Calculated properties

r²SCAN gives Tl3Co2Mn (P4/mmm, tetragonal) a total magnetic moment per atom of 1.1 μ_B/atom.
rev-vdW-DF2+U gives VSc3O4Br4 (Fmm2, orthorhombic) a total magnetic moment per atom of 0.2 μ_B/atom.
r²SCAN gives GdYW2Si2C (Cm) a total magnetic moment per atom of 0.0 μ_B/atom.
r2SCAN+rVV10 gives C8H2Mn2O6 (R-3) a total magnetic moment per atom of 0.0 μ_B/atom.
r²SCAN gives Rh4Cu3Ge (I4/mmm) a total magnetic moment per atom of 0.2 μ_B/atom.
HSE predicts that Mn3O (P6322) (on the lattice of Mn3N) has a total magnetic moment per atom of 2.4 μ_B/atom.
optB88-vdW+U predicts that FeCaO2 (P4/mmm, tetragonal) (on the lattice of CaCuO2) has a total magnetic moment per atom of 1.0 μ_B/atom.
r²SCAN predicts that Mn2MoB4 (Immm, orthorhombic) has a total magnetic moment per atom of 0.6 μ_B/atom.
r²SCAN predicts that RuCaO4 (Pbcn, orthorhombic) has a total magnetic moment per atom of 0.0 μ_B/atom.
r²SCAN predicts that Ca4EuO10B3 (Cm, monoclinic) has a total magnetic moment per atom of 0.3 μ_B/atom.
r²SCAN predicts that PdCuAgF6 (P42nm, tetragonal) has a total magnetic moment per atom of 0.0 μ_B/atom.
r²SCAN gives Nb36SnSr5O96 (C2, monoclinic) a total magnetic moment per atom of 0.0 μ_B/atom.